Computed values

We ran r²SCAN shifted to the HSE06 gap + spin-orbit coupling on strontium magnesium plutonium oxide (Sr₂MgPuO₆) (P2₁/c, #14) and found that its refractive index in the long-wavelength limit is 1.95, its ε_inf is 3.80, its refractive index at 589 nm is 1.99, its birefringence in the long-wavelength limit is 0.012, its optical birefringence at 589 nm is 0.013 and its Abbe's number is 37.
We ran r²SCAN+U shifted to the HSE06 gap on Mg₂MnSbO₆ (P2₁/m, #11) and found that its refractive index in the long-wavelength limit is 1.98, its ε_inf is 3.92, its refractive index at 589 nm is 2.04, its birefringence in the long-wavelength limit is 0.128, its optical birefringence at 589 nm is 0.170 and its energy at which direct absorption first reaches 1 per micrometre is 3.05 eV.
When C₁₄H₁₀Br₂N₂ (P2₁/c, #14) is calculated with r²SCAN+rVV10 shifted to the HSE06 gap, the refractive index in the long-wavelength limit is 1.98, the ε_inf is 3.93, the refractive index at 589 nm is 2.12, the birefringence in the long-wavelength limit is 0.643, the optical birefringence at 589 nm is 0.883 and the energy at which direct absorption first reaches 1 per micrometre is 3.19 eV.
When RbNiSbF₆ (P3, #143) is calculated with r²SCAN+U shifted to the HSE06 gap, the refractive index in the long-wavelength limit is 1.56, the ε_inf is 2.43, the refractive index at 589 nm is 1.58, the birefringence in the long-wavelength limit is 0.060, the optical birefringence at 589 nm is 0.066 and the Abbe's number is 41.
When yttrium bismuth oxide (YBiO₃) (C2/m, #12) is calculated with r²SCAN shifted to the HSE06 gap, the refractive index in the long-wavelength limit is 2.16, the ε_inf is 4.67, the refractive index at 589 nm is 2.24, the birefringence in the long-wavelength limit is 0.041, the optical birefringence at 589 nm is 0.045 and the Abbe's number is 21.
When rubidium barium neptunium sulfide (Rb₂BaNpS₄) (P2/m, #10) is calculated with r²SCAN+rVV10 shifted to the HSE06 gap, the refractive index in the long-wavelength limit is 2.09, the ε_inf is 4.37, the refractive index at 589 nm is 2.21, the birefringence in the long-wavelength limit is 0.162, the optical birefringence at 589 nm is 0.224 and the energy at which direct absorption first reaches 1 per micrometre is 2.48 eV.
When AgAuF3 (P21/c) is calculated with r²SCAN shifted to the HSE06 gap, the refractive index in the long-wavelength limit is 2.25, the ε_inf is 5.07, the refractive index at 589 nm is 2.74, the birefringence in the long-wavelength limit is 0.306, the optical birefringence at 589 nm is 0.582 and the energy at which direct absorption first reaches 1 per micrometre is 2.26 eV.
We ran r²SCAN+rVV10 shifted to the HSE06 gap on C₄H₇AgN₂O₃ (C222₁, #20) and found that its refractive index in the long-wavelength limit is 1.73, its ε_inf is 2.98, its refractive index at 589 nm is 1.75, its birefringence in the long-wavelength limit is 0.042, its optical birefringence at 589 nm is 0.042 and its Abbe's number is 41.
We ran r²SCAN+rVV10 shifted to the HSE06 gap on rubidium gallium zirconium chloride (RbGaZrCl₆) (P-31c, #163) and found that its refractive index in the long-wavelength limit is 1.84, its ε_inf is 3.39, its refractive index at 589 nm is 1.92, its birefringence in the long-wavelength limit is 0.113, its optical birefringence at 589 nm is 0.164 and its Abbe's number is 12.
When PbTcF6 (C2/m) is calculated with r²SCAN shifted to the HSE06 gap, the refractive index in the long-wavelength limit is 1.60, the ε_inf is 2.56, the refractive index at 589 nm is 1.62, the birefringence in the long-wavelength limit is 0.014, the optical birefringence at 589 nm is 0.015 and the Abbe's number is 39.
We ran r²SCAN shifted to the HSE06 gap on lithium yttrium sulfide (Li₃YS₃) (R-3, #148) and found that its refractive index in the long-wavelength limit is 2.11, its ε_inf is 4.46, its refractive index at 589 nm is 2.19, its birefringence in the long-wavelength limit is 0.021, its optical birefringence at 589 nm is 0.026 and its Abbe's number is 19.
We ran r²SCAN+rVV10 shifted to the HSE06 gap on C₁₀H₁₄AgNO₆S (P2₁, #4) and found that its refractive index in the long-wavelength limit is 1.83, its ε_inf is 3.36, its refractive index at 589 nm is 1.92, its birefringence in the long-wavelength limit is 0.167, its optical birefringence at 589 nm is 0.216 and its Abbe's number is 11.